Simulation summary

NbW2Si6 (space group C222, orthorhombic) by r²SCAN -> interband ε2 (0.5 eV) 20, interband ε2 (0.75 eV) 14, interband ε2 (1 eV) 8.9, interband ε2 (1.25 eV) 5.0, interband ε2 (1.5 eV) 11, interband ε2 (2 eV) 22
Cs2NiBr5 (space group P4/mmm, tetragonal) by PBEsol+DMFT -> largest lasting moment of a d shell in the paramagnet 0.888 μB, largest instantaneous moment of a d shell 1.439 μB, mass enhancement of the quasiparticles 2.854
NiTh5Se4 (space group I4/m) by r2SCAN+rVV10 -> permittivity at 633 nm (ε1) -4.9, permittivity at 633 nm (ε2) 9.9
MgAl (space group P-6m2, hexagonal) by r²SCAN -> density 2.25 g/cm³, cohesive energy 2.59 eV/atom, states at Fermi level 0.418 per eV per atom
Sc4PtGa3 (space group P4/mmm) by r²SCAN -> nearest neighbours (Sc–Pt) 2.84 Å, nearest neighbours (Sc–Ga) 2.89 Å
glassy 94.2SiO2·5.8Al2O3 by r2SCAN+rVV10 (remark: a learned potential made the glass) -> density 2.28 g/cm³
TaAgZn2 (space group P4mm, tetragonal) by PET-OMat-S (machine-learned potential) -> lowest optical phonon at the zone centre (negative if imaginary) 87.88 cm⁻¹
In5Br4I (space group C2/m) by SevenNet-l3i5 (machine-learned potential) -> volume 39.8 Å³/atom
CaAu6Zn6 (space group P6/mmm, hexagonal) by r²SCAN -> field gradient Vzz (Ca) 0.86 ×10²¹ V/m², field gradient's asymmetry (Ca) 0.00, quadrupole coupling size (Ca) 0.851 MHz, highest NQR line (Ca) 0.182 MHz, field gradient Vzz (Zn) 2.56 ×10²¹ V/m², field gradient's asymmetry (Zn) 0.52
Ca2LaAg (space group P4mm) by r²SCAN -> volume 34.2 Å³/atom
(001) CdSnGeAsP surface (space group P1, triclinic) by r²SCAN -> surface energy 0.75 J/m2
Ba8InSn2 (space group C2/m) by r²SCAN -> sizes of spin moments (with spin-orbit coupling, In) 0.26 μB
ThSiS (space group I4/mmm) by HSE06+SOC -> undoped Seebeck coefficient (300 K) 57 μV/K, undoped Seebeck coefficient (600 K) 70 μV/K, undoped Seebeck coefficient (900 K) 55 μV/K
CsHSi2O5 (space group Pnma, orthorhombic) by HSE06 -> electronic permittivity 2.30, refractive index 1.52, birefringence 0.033, reflectance below the gap 0.042, electronic polarisability 10.2 Å³ per formula unit
film of amorphous Zr0.8Al0.2O1.9 on 4H-SiC by r2SCAN with hybrid band edges (remark: a learned potential made the glass; this method failed a lab check: barrier for electrons) -> electron barrier 0.534 eV
LiMnP3O9 (space group P2_12_12_1, orthorhombic) by r2SCAN+U -> volume 11.5 Å³/atom
Ba3Pt8Au (space group R3m, rhombohedral) by r²SCAN -> reflectance (450 nm) 50 %, reflectance (550 nm) 55 %, reflectance (633 nm) 57 %, reflectance (650 nm) 56 %
Tl3AgTe2 (space group P2_1/c, monoclinic), neutral v_Ag, under silver-rich conditions by r2SCAN+rVV10 -> defect formation energy 0.53 eV
EuMnNH2 (space group P4/mmm, tetragonal) by r²SCAN -> unscreened plasma energy of free electrons 1.94 eV, least unscreened plasma energy over polarisations 0.75 eV, lowest plasmon 13.17 eV, sunlight absorbed by an opaque piece 55 %, daylight through a 10 nm film 46 %, width of hyperbolic range 0.00 eV
YAu2Sn2 (space group P2_1/m, monoclinic) by r²SCAN -> absorption of a small sphere in water (400 to 700 nm) 15 μm²/μm³, absorption of a small sphere in water (700 to 1350 nm) 4.6 μm²/μm³
(101) UPdGe surface (space group Pnma, orthorhombic), outermost layer U2PdGe, subsurface PdGe by r²SCAN -> moment within spheres of topmost atoms (U) 2.55 μB
junction between Ag0.5Na0.5NbO3 and LaIn0.5Ga0.5O3, (001) orientation, at the in-plane lattice constant of KTa0.25Nb0.75O3 by a dielectric-dependent hybrid+SOC (remark: this method failed a lab check: barrier for electrons) -> electron barrier from the first layer into the second 2.133 eV
rock salt LaTe by vdW-DF-cx -> isotropic shear modulus 23.4 GPa, isotropic Young's modulus 62.2 GPa, isotropic Poisson's ratio 0.333, elastic constant C11 164 GPa, elastic constant C12 11.2 GPa, elastic constant C13 11.2 GPa
La2ScPd3Ge4 (space group P-4m2) by r²SCAN -> quadrupole coupling size (Sc) 1.86 MHz, highest NQR line (Sc) 0.398 MHz